First-principles data

At the r2SCAN level, hexagonal hafnium diboride shows a critical temperature for superconductivity with Coulomb parameter μ* = 0.10 of 0.00 K and a critical temperature for superconductivity with Coulomb parameter μ* = 0.16 of 0.00 K.